formula & space group & theory & result \\
\hline
Ag$_2$PbMnCl$_6$ & R-3 & HISS & cell volume (hexagonal axes, 30 atoms) 794.2 Å³ \\
Mo$_6$B$_3$C & Amm2 & rVV10 & cell volume 231.9 Å³; number of formula units Z 2 \\